First-principles data

- cubic In<sub>4</sub>GeS<sub>4</sub> (Pa-3): r2SCAN + SOC undoped carriers of each sign (900 K) 2.6e+15 per cm³
- Sr3SnSe4 (Pmm2): r2SCAN + SOC (remark: The undoped crystal's own electrons and holes change the coefficient by 10 μV/K or more up to 10¹⁸ per cm³ at 900 K, and the second set's often at heavier doping and lower temperature too. Those values hang on the gap, and on giving electrons and holes the same relaxation time. r2SCAN usually makes a gap too narrow. HSE06 gives these bands a gap of 0.98 eV) undoped carriers of each sign (600 K) 9e+15 per cm³, undoped carriers of each sign (900 K) 2.3e+17 per cm³
- orthorhombic K<sub>2</sub>PtAs<sub>2</sub> (Cmcm): r2SCAN + SOC (remark: The undoped crystal's own electrons and holes change the coefficient by 10 μV/K or more up to 10¹⁸ per cm³ at 300 K, up to 10²⁰ at 600 K and up to 10²⁰ at 900 K, and the second set's often at heavier doping and lower temperature too. Those values hang on the gap, and on giving electrons and holes the same relaxation time. r2SCAN usually makes a gap too narrow. HSE06 gives these bands a gap of 0.86 eV) undoped carriers of each sign (300 K) 2.4e+17 per cm³, undoped carriers of each sign (600 K) 1.5e+19 per cm³, undoped carriers of each sign (900 K) 6.6e+19 per cm³
- tetragonal CuGaSnSe<sub>4</sub> (I-4): r2SCAN + SOC (remark: The undoped crystal's own electrons and holes change the coefficient by 10 μV/K or more up to 10¹⁹ per cm³ at 900 K, and the second set's often at heavier doping and lower temperature too. Those values hang on the gap, and on giving electrons and holes the same relaxation time. r2SCAN usually makes a gap too narrow. HSE06 gives these bands a gap of 1.31 eV) undoped carriers of each sign (600 K) 2.5e+16 per cm³, undoped carriers of each sign (900 K) 6.7e+17 per cm³